- Fe-Pt compound Fe5Pt2 (C2/m): EAM (force field) unit cell volume (Z = 2) 163.1 Å³
- Au3Cu (Pm-3m): r2SCAN meta-GGA unit cell volume 64.65 Å³, number of formula units Z 1
- HCdOF (P63mc): DFT (PBE) unit cell volume (Z = 2) 103.6 Å³, volume per atom 12.95 Å³
- AlBP2 (P3m1): r2SCAN meta-GGA unit cell volume 63.83 Å³, number of atoms in the cell 4, volume per atom 15.96 Å³
- BaLa2TiO6 (barium lanthanum titanium oxide) (C2/m): r²SCAN+D3(BJ)-ATM unit cell volume 308.0 Å³, number of formula units Z 2
- W-Nb-Mo compound W4NbMo5 (P4/mmm): PET-OMat-S (machine-learned potential) unit cell volume (10 atoms) 161.6 Å³
- Rh4V4As3P (Pm): PET-OMat-S (machine-learned potential) unit cell volume (12 atoms) 171.1 Å³, volume per atom 14.25 Å³
- Cu4Zn2ZrGeS8 (Amm2): DFT (PBEsol) unit cell volume (Z = 2) 604.2 Å³
- Ru-Rh-Al compound Ru2RhAl3 (P4/mmm): AM05 unit cell volume (6 atoms) 79.19 Å³, volume per atom 13.20 Å³
- InY2AlN4 (indium yttrium aluminum nitride) (I-4): DFT-LDA unit cell volume 235.6 Å³, number of formula units Z 2
- β-tellurium(VI) oxide: r²SCAN+D4 unit cell volume (hexagonal axes) 273.5 Å³, number of formula units Z 6
- Ac2Cu2O5 (actinium copper oxide) (C2/m): r2SCAN meta-GGA unit cell volume (Z = 2) 275.6 Å³, volume per atom 15.31 Å³
- lead zirconate titanate 50/50 (Imm2): LDA+U unit cell volume 260.9 Å³, number of atoms in the cell 20
- Sr4PdAg3 (R-3m): PET-OMat-S (machine-learned potential) unit cell volume (hexagonal axes) 705.1 Å³, number of formula units Z 3, volume per atom 29.38 Å³
- TiZrN2 (titanium zirconium nitride) (P-6m2): PET-MAD-S 1.6 (machine-learned potential) unit cell volume (4 atoms) 43.15 Å³, volume per atom 10.79 Å³
- wurtzite copper monoiodide: DFT (PBE) unit cell volume 112.4 Å³, number of formula units Z 2
- Pd4Pt2Si3 (palladium platinum silicide) (Amm2): r²SCAN+rVV10 unit cell volume 255.1 Å³, number of formula units Z 2, volume per atom 14.17 Å³
- TiWO5 (I4mm): DFT (PBEsol) unit cell volume (Z = 2) 243.5 Å³
- CrNiSi (Pnma): r2SCAN meta-GGA unit cell volume 147.5 Å³, number of atoms in the cell 12
- SnAsO4F (C2/m): DFT (PBEsol) unit cell volume 403.1 Å³, number of atoms in the cell 28
- SnSi3 (Pmmn): GFN1-xTB (tight binding) unit cell volume 193.2 Å³, number of formula units Z 2
- Pt-Co-Al compound PtCo5Al6 (Cmmm): BEEF-vdW unit cell volume 293.8 Å³, number of atoms in the cell 24
- Ca-Li-Al compound Ca2LiAl3 (C2/m): DFT (PBEsol) unit cell volume 257.0 Å³, number of formula units Z 2
- BiSb3S2Se2Te2 (Pm): PET-OMat-S+D3(BJ) (machine-learned potential) unit cell volume 280.3 Å³, number of atoms in the cell 10, volume per atom 28.03 Å³
- K2CaPbI6 (Fm-3m): PET-OMAD-S (machine-learned potential) unit cell volume 1867 Å³, number of atoms in the cell 40
- SiSn (Cm): PET-OMAD-S (machine-learned potential) unit cell volume (16 atoms) 337.0 Å³
- Ag-Al compound AgAl4 (I4/mmm): vdW-DF-cx unit cell volume (10 atoms) 163.6 Å³
- calcium zinc oxysulfide (P63mc): DFT (PBEsol) unit cell volume 135.9 Å³, number of atoms in the cell 8
- Ac2MnFeO6 (actinium manganese iron oxide) (I4/m): r²SCAN+U unit cell volume 253.6 Å³, number of atoms in the cell 20, volume per atom 12.68 Å³
- MnThV2O8 (manganese thorium vanadium oxide) (I-4m2): r²SCAN+U unit cell volume (24 atoms) 326.2 Å³
- Rb3Mn2S4 (rubidium manganese sulfide) (C2/c): r²SCAN+rVV10 unit cell volume 999.7 Å³, number of formula units Z 4
- Fe2SnSb2 (C2/c): r2SCAN meta-GGA unit cell volume (20 atoms) 420.6 Å³